cubic Sc2O3, gap: HSE06, wavelength: 589, thickness: 500 by r²SCAN with independent particles and HSE06's gap, at long wavelengths → n(0) (IPA) 1.98, zero-frequency birefringence at the independent-particle level 0.000; vs experimental value: refractive index = 1.994 (at 589 nm)